First-principles data

Compound  Space group  Case  Functional  Electron effective mass [mₑ]
KNbO3  P4mm  -2% biaxial strain in the (110) plane  GGA-PBEsol  0.38
Be3Zn5S7Se  P3m1  -  GGA-PBEsol  0.23